Computed values

orthorhombic CoNiAl2 (Pmc21) by HISS (remark: doubtful: it relaxed to a cell whose proportions differ from the given one's by over 8%) -> unit cell volume 92.20 Å³, number of atoms in the cell 8
GeO2 (C2221) by PBEsol -> unit cell volume 392.6 Å³, number of atoms in the cell 24
half-Heusler HfPtGe (F-43m) by PBE -> unit cell volume 235.3 Å³, number of formula units Z 4
monoclinic CuTeCl (Pm) by r2SCAN+rVV10 -> unit cell volume 151.5 Å³, number of atoms in the cell 6
trigonal HfVS2Se2 (P-3m1) by r2SCAN+rVV10 -> unit cell volume 129.6 Å³, number of atoms in the cell 6
monoclinic TlMnTc2O8 (C2/m) by r2SCAN -> unit cell volume 411.4 Å³, number of atoms in the cell 24
tetragonal Ti4NbC4 (I4/m) by r2SCAN -> unit cell volume (18 atoms) 206.8 Å³
triclinic RbAgIn2Br8 (P-1) by PET-OMat-S+D3(BJ) (machine-learned potential) -> unit cell volume (Z = 1) 371.3 Å³
trigonal Ta2Sn3Te10 (P-3m1) by rev-vdW-DF2 -> unit cell volume 448.4 Å³, number of atoms in the cell 15
W2MoPt (P4/mmm) by LDA -> unit cell volume (Z = 1) 60.07 Å³, volume per atom 15.02 Å³
tetragonal Ca5Zn3 (P4/mmm) by r2SCAN -> unit cell volume 230.2 Å³, number of formula units Z 1
rhombohedral selenium(VI) oxide (R-3c) by PET-MAD-S 1.6 (machine-learned potential) -> unit cell volume (hexagonal axes) 226.6 Å³, number of atoms in the cell 24
trigonal K2SnP2S6 (P-3) by r2SCAN+rVV10 -> unit cell volume 266.2 Å³, number of atoms in the cell 11
tetragonal HfPt2Au (I4/mmm) by PBEsol -> unit cell volume 130.9 Å³, number of atoms in the cell 8, volume per atom 16.36 Å³
AuInSe4 (C2/m) by MS-B86bl -> unit cell volume 299.3 Å³, number of formula units Z 2, volume per atom 24.94 Å³
orthorhombic GaMo3N5 (Cmcm) by r2SCAN -> unit cell volume 1503 Å³, number of atoms in the cell 144
Pd3Ge2O5 (Cm) by r2SCAN -> unit cell volume 1786 Å³, number of formula units Z 16, volume per atom 11.16 Å³
orthorhombic Nb3CN2 (Amm2) by PBEsol -> unit cell volume 137.7 Å³, number of atoms in the cell 12
rocksalt lanthanum monophosphide (Fm-3m) by BEEF-vdW -> unit cell volume 223.4 Å³, number of formula units Z 4, volume per atom 27.93 Å³
Ni2Pt2Al (C2/m) by HSE06 -> unit cell volume (10 atoms) 129.8 Å³
trigonal GaTaC2 (P3m1) by PET-OMAD-S (machine-learned potential) -> unit cell volume 160.6 Å³, number of atoms in the cell 12
β-elemental tin (I41/amd) by PBEsol -> unit cell volume (4 atoms) 107.5 Å³, volume per atom 26.88 Å³
orthorhombic ZrHf3C4 (Cmmm) by BLYP -> unit cell volume (16 atoms) 209.8 Å³
rhombohedral MgSn2As2S2 (R-3m) by HSE06+D3 -> unit cell volume (hexagonal axes, 21 atoms) 508.4 Å³
tetragonal InHCl (I4/mmm) by r2SCAN-L -> unit cell volume 305.1 Å³, number of atoms in the cell 12, volume per atom 25.43 Å³
orthorhombic Cd3S2Te (Fdd2) by PET-MAD-S 1.6 (machine-learned potential) -> unit cell volume (96 atoms) 2717 Å³, volume per atom 28.30 Å³
tetragonal Ba5Sb2OTe (P4/mmm) by vdW-DF3-opt1 -> unit cell volume (Z = 1) 334.5 Å³
tetragonal TiAu2Al (P4/mmm) by PBEsol -> unit cell volume 64.65 Å³, number of atoms in the cell 4
rhombohedral Ba7PbO8 (R3m) by r2SCAN -> unit cell volume (hexagonal axes, 48 atoms) 1010 Å³
AgGaSO5 (C2/c) by MACE-MPA-0 (machine-learned potential) -> unit cell volume (Z = 4) 399.3 Å³, volume per atom 12.48 Å³
chalcopyrite LiInTe2 (I-42d) by BLYP -> unit cell volume 579.8 Å³, number of atoms in the cell 16
tetragonal Cd5SeTe4 (I-4) by PBEsol -> unit cell volume 658.6 Å³, number of atoms in the cell 20, volume per atom 32.93 Å³